Crystal & Symmetry & Theory & Result \\
\hline
barium lanthanum tantalum oxide Ba2LaTaO6 & R-3 & LDA & unit cell volume (hexagonal axes, Z = 3) 468.9 Å³ \\
KSiBO4 & P-6 & r2SCAN & unit cell volume (Z = 2) 163.2 Å³ \\
Zr4TiO10 & R-3m & rigid-ion Morse (force field) & unit cell volume (hexagonal axes) 486.8 Å³; number of atoms in the cell 45 \\
Zn3GeO4 & Cm & rev-vdW-DF2 & unit cell volume (16 atoms) 209.5 Å³; volume per atom 13.10 Å³ \\